DFT results

[r²SCAN+U] SrCr(AsO4)2 (space group C2/m): average on-site plus induced spin moment μs per Cr = 2 μ_B
[PBEsol] Pt4Pd3 (space group Immm, #71): density of electronic states g(E) within roughly 0.4 eV on either side of the Fermi level = 1.582 states/eV per atom
[MACE-MPA-0 (machine-learned potential)] NaCdP (space group F-43m, #216): minimum optical phonon frequency ω_min at the Γ point (imaginary modes negative) = 149.4 cm⁻¹
[r²SCAN] MnFe3 (space group Pm-3n, #223) (remark: doubtful: the cells may be in different spin or electronic states, so their differences needn't come from the stated change): formation enthalpy = 0.2 eV atom⁻¹
[r²SCAN+U] Sr2Y2Cu2O7 (space group Ima2): magnitude of the Cu quadrupole coupling constant = 54.6 MHz, highest zero-field quadrupole resonance frequency of the Cu nuclei = 27.3 MHz
[r²SCAN+rVV10] AuVO4 (space group Cc, #9): average net Bader charge per Au atom = 1.31 e, average net Bader charge per V atom = 2.24 e, average net Bader charge per O atom = -0.89 e
[r²SCAN] Rb5PuO6 (space group C2/m, #12): Pu-site μ_spin magnitude (incl. SOC) = 1.11 μ_B, total spin moment (SOC included) = 0.96 μB per formula unit
[vdW-DF2] MnCo2 (space group Cmcm), (001) surface, 7.8 Å film: computed bandgap energy = 0.0 eV
[r²SCAN] Fe2IrSi (space group Immm, #71): perceptual lightness L* = 76, colour parameter a* = 1, CIELAB b* = 2, C*ab = 2
[HSE06] SnAgGe (space group F-43m, #216): formation enthalpy = 0.3 eV atom⁻¹
[r²SCAN+U] MgFeAs2O7 (space group P2_1/c, #14): shortest As–O distance = 1.66 Å, shortest Fe–O distance = 1.97 Å, shortest Mg–O distance = 2.06 Å
[r²SCAN] (11-2) CaCr(PO4)2 surface (space group C2/m, #12), outermost layer O, subsurface O, from the bulk band edges: surface electron affinity = 7.2 eV
[r²SCAN] CsPbIrH6 (space group P3m1, #156): harmonic mean of the directional hole effective masses = 2.607 m0
[r²SCAN] La2AgZn4Ga3 (space group P-4m2): unscreened intraband plasma energy = 4.53 eV, lowest principal unscreened plasma frequency = 4.20 eV, lowest plasmon energy ħω_pl = 12.93 eV, total solar absorptance of an opaque surface = 40 %, VLT (10 nm film) = 22 %, hyperbolic spectral bandwidth Δ(ħω) = 0.00 eV
[DD-RSH-CAM] LiNbO3-type magnesium titanate, hydrogen in an interstitial position: trap level Et − Ev (1+/0) = 4.62 eV, trap depth Ec − Et (1+/0) = 1.83 eV, trap level Et − Ev (0/1-) = 6.07 eV, trap depth Ec − Et (0/1-) = 0.38 eV
[r²SCAN+rVV10] barium tritelluride (space group P-42_1m, #113), calculated at 300 K: phononic part of the thermal conductivity for heat flow along the crystallographic a axis = 0.77 W/m-K, lattice contribution to the b-axis thermal conductivity = 0.77 W/m-K, phonon thermal conductivity parallel to c = 0.96 W/m-K
[r²SCAN+U+rVV10] PaTiI6 (space group P-31m, #162): √⟨u²⟩ per Cartesian component for Pa at 298 K = 0.143 Å, √⟨u²⟩ per Cartesian component for Ti at 298 K = 0.147 Å, √⟨u²⟩ per Cartesian component for I at 298 K = 0.170 Å
[r²SCAN] SrCu2As2 (space group I4/mmm, #139): unscreened intraband plasma energy = 3.69 eV, lowest principal unscreened plasma frequency = 3.36 eV, lowest plasmon energy ħω_pl = 14.64 eV, quasi-static Q_LSPR (−ε1/ε2) at 633 nm = 0.11, total solar absorptance of an opaque surface = 52 %
[Boltzmann equation in r²SCAN] Pb7GeO16 (space group Immm, #71): off-diagonal share of the lattice thermal conductivity at 300 K from r2SCAN Boltzmann transport = 11.00 %, r2SCAN BTE mode-averaged phonon linewidth normalized by frequency at 300 K = 2.70 %
[HSE06] Ba7Nb3O15 (space group P1, #1): computed bandgap energy = 2.2 eV
[r²SCAN+U+rVV10] CsZnCrCl6 (space group P312, #149): paramagnetic Curie temperature θp = -1.8 K
[HSE06] barium tetraborate (space group Pmn2_1, #31): formation enthalpy = -2.7 eV atom⁻¹
[r²SCAN+rVV10] Pm-3m Ti3AlN(100) on a R-3m RbErS2(0001) substrate, fit 2 (remark: this method failed a lab check: work of separation): interface separation energy = 0.281 J m⁻²
[r²SCAN with HSE06 band edges] LuBiO3 (space group Pnma, #62), hydrogen in an interstitial position: trap level Et − Ev (1+/1-) = 2.54 eV, trap depth Ec − Et (1+/1-) = 1.42 eV
[HSE06] GeSi7 (space group P-43m, #215), uniaxial strain ε = +2.4% along [111]: computed bandgap energy = 0.9 eV
[HSE06] (110) Ti4Mo surface (space group I4/m, #87), 10.1 Å thick: density of electronic states g(E) within roughly 0.2 eV on either side of the Fermi level = 0.975 states/eV per atom
[r²SCAN+SOC] Fe2RuZnN (space group P4/mmm): orbital contribution to the N magnetic moment with spins oriented along the c axis = -0.002 μ_B, orbital moment per N atom (M ∥ a) = 0.000 μ_B
[r²SCAN] LaRuPdSi2 (space group I-4m2, #119): principal component of the electric field gradient at the lanthanum site = -5.64 ×10²¹ V/m², η of the EFG at La = 0.00, magnitude of the La quadrupole coupling constant = 28.1 MHz, highest zero-field quadrupole resonance frequency of the La nuclei = 6.02 MHz, principal component of the electric field gradient at the ruthenium site = -5.22 ×10²¹ V/m², η of the EFG at Ru = 0.00
[r²SCAN+rVV10] Y5As4Te (space group C2/m, #12): principal component of the electric field gradient at the tellurium site = -2.07 ×10²¹ V/m², η of the EFG at Te = 0.80
[r²SCAN] Ca2Mg (space group I4/mmm, #139): worst-axis ρ0λ = 13.4 ×10⁻¹⁶ Ω m²
[r²SCAN+D3(BJ)] Hg3As2Cl2 (space group P-1, #2), sulfur substitutional on chlorine, 1/10 substitution: lattice parameter along the a axis = 4.268 Å, unit-cell edge length b = 5.864 Å, length of lattice vector c = 8.280 Å, ⟨dNN⟩ at the dopant site = 2.379 Å, atomic volume change ΔΩ/Ω0 = -2.541 %
[r²SCAN] HfZr4Zn5 (space group P4/mmm, #123): modulus of elasticity in shear = 53.1 GPa, Young's modulus = 138 GPa, lateral contraction ratio ν = 0.30, crystal density = 7.94 g/cm3, modulus of hydrostatic compression = 117 GPa, universal anisotropy = 1.4